Q: What does optB88-vdW give for LaRh2P2(100) [I4/mmm] (6.2 Å thick layer) (remark: doubtful: it includes the strain energy of another functional's geometry)?
A: The surface energy is 1.62 J/m².

Q: What does DD-r²SCANH with spin-orbit coupling give for KInS2 [C2/c] (after r2SCAN+rVV10 structural relaxation)?
A: The calculated least direct gap is 4.16 eV.

Task: estimate the r²SCAN with spin–orbit coupling result for free carriers (electrons) in AgHfF5 [Immm].
Answer: highest power factor over relaxation time (300 K) 3.3 ×10¹⁰ W/(m K² s), highest power factor over relaxation time (600 K) 9.2 ×10¹⁰ W/(m K² s) and highest power factor over relaxation time (900 K) 16 ×10¹⁰ W/(m K² s)

Q: What does r2SCAN meta-GGA give for BiAlO3 [R3m]?
A: The largest Pockels coefficient is 21.9 pm/V, the largest n3r is 266 pm/V and the largest n3r over the permittivity along the field is 9.02 pm/V.

Q: What does r²SCAN+rVV10 give for RbNaOsCl6 [C2]?
A: The mean spins with what they induce (Os) is 2 μB.

Task: estimate the r²SCAN+rVV10 result for Sn3Te3Se [P21/m].
Answer: elastic constant (C44) 13.9 GPa, elastic constant (C55) 12.6 GPa, elastic constant (C66) 31.8 GPa, elastic constant (C15) 3.5 GPa, elastic constant (C25) 3.2 GPa and elastic constant (C35) 2.2 GPa

Task: estimate the r²SCAN+rVV10 result for PbSn3Br8 [R-3m].
Answer: mean Bader charge (Pb) 1.19 e, mean Bader charge (Sn) 1.19 e and mean Bader charge (Br) -0.59 e

Task: estimate the r2SCAN meta-GGA result for Zr4O5N2 [P1].
Answer: mean Bader charge (Zr) 2.58 e, mean Bader charge (O) -1.36 e and mean Bader charge (N) -1.75 e

Task: estimate the r2SCAN meta-GGA result for a neutral C vacancy in Zr2NbC3 [Pnma] (C-rich).
Answer: formation energy 0.36 eV

Q: What does SevenNet-l3i5 (machine-learned potential) give for the Ga(Mg)⁰ defect in Ba2Mg2Ga [C2/c] (40-atom cell, chemical potentials of the pure elements) (remark: doubtful: it relaxed to a cell whose proportions differ from the given one's by over 8%)?
A: The formation energy is -0.57 eV.

Task: estimate the r2SCAN meta-GGA result for CsRbZnTe [I-4m2].
Answer: mean electronic relative permittivity 5.751, long-wavelength refractive index (mean over directions) 2.398 and birefringence (extraordinary less ordinary index) 0.000

Task: estimate the HSE06 with spin–orbit coupling result for BaSn2O3 [C2/c].
Answer: undoped conductivity over relaxation time (best conducting, 900 K) 0.00036 ×10¹⁸ per Ω m s, undoped conductivity over relaxation time (second, 900 K) 0.00033 ×10¹⁸ per Ω m s and undoped conductivity over relaxation time (third, 900 K) 0.00025 ×10¹⁸ per Ω m s

Q: What does r2SCAN meta-GGA give for B2CTe [I-42d]?
A: The formation energy is 0.46 eV per atom.

Q: What does r²SCAN with HSE06 band edges give for the F(O) defect in spinel zinc rhodium oxide?
A: The unpaired electrons (charge +1) is 0.00, the unpaired electrons (charge 0) is 1 and the unpaired electrons (charge -1) is 0.00.

Q: What does PBEsol+DMFT give for the V(Ni)⁰ defect (next to 12 Ni) in Ni4Zn [R-3m] (calculated in a cell of 35 atoms)?
A: The largest lasting moment of a d shell in the paramagnet is 0.362 μB and the largest instantaneous moment of a d shell is 1.044 μB.

Q: What does DFT (PBEsol) give for NaAlS2 [R-3m]?
A: The elastic constant C13 is 27.19 GPa, the elastic constant C33 is 104.9 GPa, the elastic constant C44 is 33.28 GPa, the Poisson's ratio (Hill average) is 0.229, the longitudinal speed of sound in a polycrystal is 6.677 km/s and the transverse speed of sound in a polycrystal is 3.959 km/s.

Q: What does r2SCAN meta-GGA give for Y6C3TeS2 [C2/m]?
A: The states at Fermi level with spin-orbit coupling is 0.018 per eV per atom.

Q: What does HSE06+D3 give for C6Br2N4S2 [P21/c] (6 GPa)?
A: The calculated band gap is 1.32 eV.

Task: estimate the r²SCAN shifted to the HSE06 gap result for Gd2SiO5 [C2/c].
Answer: refractive index at long wavelengths 1.81, electronic permittivity 3.29, refractive index at 589 nm 1.84, birefringence at long wavelengths 0.026, birefringence at 589 nm 0.028 and Abbe number 55
In experiments on Gd2SiO5 (P21/c), the refractive index is 1.85 (emission peak 430 nm).

Q: What does r2SCAN meta-GGA give for Pr3Ni13B2(0001) [P6/mmm]?
A: The surface energy is 1.82 J/m².

Q: What does r²SCAN+rVV10 give for CsSbTe4 [C2/c]?
A: The volume is 41.3 Å³ per atom.

Q: What does r2SCAN meta-GGA give for ZrNbW [Imma]?
A: The interband ε2 (0.5 eV) is 83, the interband ε2 (0.75 eV) is 58, the interband ε2 (1 eV) is 38, the interband ε2 (1.25 eV) is 35, the interband ε2 (1.5 eV) is 29 and the interband ε2 (2 eV) is 34.

Q: What does r2SCAN meta-GGA give for Pd6SnBi2 [I4mm] (remark: metallic, and in good metals electrons carry most of the heat)?
A: The bulk over shear modulus is 3.45, the longitudinal sound speed is 3.57 km/s, the transverse sound speed is 1.63 km/s, the mean sound speed is 1.84 km/s, the Debye temperature is 204 K and the minimum lattice thermal conductivity is 0.53 W/(m K).

Task: estimate the r²SCAN with spin–orbit coupling result for MnNi6Ir [P4/mmm].
Answer: magnetic anisotropy constant 6.25 MJ/m³, magnetic anisotropy energy 0.51 meV per magnetic atom, magnetic anisotropy field 13 T, magnetic hardness parameter 2.26, bound on the energy product 305 kJ/m³ and spin magnetisation 1.24 T

Q: What does r2SCAN meta-GGA give for La2YNi9 [R-3m]?
A: The nearest neighbours (Ni–Ni) is 2.41 Å, the nearest neighbours (Y–Ni) is 2.86 Å and the nearest neighbours (La–Ni) is 2.88 Å.

Task: estimate the r2SCAN meta-GGA result for Fe2Ir3 [R-3m].
Answer: electrons per atom (filled shells, Fe 3d) 6.6, band centre from the Fermi level (filled shells, Fe 3d) -3.21 eV, electrons per atom (filled shells, Ir 5d) 8.0 and band centre from the Fermi level (filled shells, Ir 5d) -3.63 eV

Task: estimate the r²SCAN+U+rVV10 result for Cs4CrCl6 [P4/mnc].
Answer: site moments (Cr) 3.46 μB

Q: What does r2SCAN meta-GGA give for CuMg2InS4 [I-42m]?
A: The mean longitudinal polar phonon is 43 meV.

Q: What does r2SCAN meta-GGA give for MoNi9In2 [P4/mmm]?
A: The plasma frequency is 2.18 eV, the rms Fermi velocity is 2.72 ×10⁵ m/s, the resistivity times mean free path is 32.3 ×10⁻¹⁶ Ω m², the lowest plasma frequency is 1.54 eV, the highest plasma frequency is 2.44 eV and the resistivity times mean free path along best axis is 25.9 ×10⁻¹⁶ Ω m².

Q: What does DFT (PBEsol) give for TlAsTe2 [R3m]?
A: The lowest optical phonon at the zone centre (negative if imaginary) is 46.51 cm⁻¹.

Q: What does r2SCAN meta-GGA give for SrAg2VS4 [I222]?
A: The field gradient Vzz (Ag) is 10.7 ×10²¹ V/m², the field gradient's asymmetry (Ag) is 0.89, the field gradient Vzz (Sr) is -2.87 ×10²¹ V/m², the field gradient's asymmetry (Sr) is 0.29, the quadrupole coupling size (Sr) is 21.1 MHz and the highest NQR line (Sr) is 3.50 MHz.

Task: estimate the r²SCAN+rVV10 result for Hf3V3N [Fd-3m].
Answer: net magnetic moment 0.01 μB per atom